Calculated properties

Cu2HfSeS2 in C2/m | r2SCAN + spin-orbit coupling (remark: The undoped crystal's own electrons and holes change the coefficient by 10 μV/K or more up to 10¹⁹ per cm³ at 900 K, and the second set's often at heavier doping and lower temperature too. Those values hang on the gap, and on giving electrons and holes the same relaxation time. r2SCAN usually makes a gap too narrow) | intrinsic carrier concentration at 600 K: 1.6e+16 per cm³ | intrinsic carrier concentration at 900 K: 6.9e+17 per cm³
In6TeO12 in R-3, at T = 300 K | r²SCAN | κ_lat: 5.2 W m-1 K-1 | lattice thermal conductivity κ_pure of isotopically pure material: 5.2 W m-1 K-1 | lattice thermal conductivity of a polycrystal with 100 nm grains: 3.1 W m-1 K-1 | thermal diffusivity of the lattice: 2.0 mm²/s | CV: 2.61 MJ/(m³ K) | heat-capacity-weighted anharmonic linewidth-to-frequency ratio in percent: 2.4
ZnFeP2O7 in P-1 | HSE | largest sphere-integrated Fe moment magnitude: 3.37 Bohr magnetons
HfVO4 in P2/c | r2SCAN+U | average Bader charge of Hf: 2.76 e | average Bader charge of V: 2.21 e | average Bader charge of O: -1.24 e
Sr3Nb/a-ZrO2 | r2SCAN with HSE06 band edges (remark: a learned potential made the glass; doubtful) | hole Schottky barrier: 4.355 eV
NbIr2 in P6/mmm | GGA-PBEsol | elastic stiffness c13: 157.0 GPa | elastic stiffness c44: 72.00 GPa | Hill-averaged Poisson ratio: 0.371 | speed of sound (longitudinal, polycrystalline): 4.926 km/s | polycrystalline transverse sound velocity: 2.229 km/s | ΘD (elastic): 301.5 K
PtPd6Ag in Fm-3m | WC | electronic DOS in a window of about ±0.2 eV centered on the Fermi energy: 1.504 states/eV per atom
Zr3NbPd2 in P4/mmm | HSE | lowest ω_opt(Γ) (< 0 if imaginary): 66.66 cm^-1